First-principles data

DFT-r2SCAN predicts that Al6P3AsSb2 (P3m1) has a cell volume (Z = 1) of 284.2 Å³.
DFT-PBEsol gives WMo7Ir5Pt3 intermetallic (Pm) a cell volume of 234.9 Å³ and a number of atoms in the cell of 16.
DFT-r2SCAN gives RbPbClF2 (Cmcm) a cell volume (20 atoms) of 462.6 Å³.
r2SCANh gives Cs2Hg3I8 (Cm) a cell volume of 1252 Å³ and a number of formula units Z of 2.
r2SCAN+rVV10 predicts that HgCrTeO6 (C2/c) has a cell volume (36 atoms) of 454.3 Å³ and a volume per atom of 12.62 Å³.
r2SCAN+rVV10 predicts that the sodium gadolinium iodide Na3GdI6 (C2) has a cell volume (20 atoms) of 753.4 Å³ and a volume per atom of 37.67 Å³.
r2SCAN+rVV10 gives RbNa2Bi intermetallic (Fm-3m) a cell volume (Z = 4) of 502.1 Å³.
DFT (LDA) predicts that InGa4N4Sb (R3m) has a cell volume (hexagonal axes, Z = 3) of 446.4 Å³.